Simulation summary

formula & space group & functional & mean distance from the In site to its 7 nearest neighbours [Å] \\
\hline
In₂Si₂O₇ & P2₁/m & r2SCAN & 2.277 \\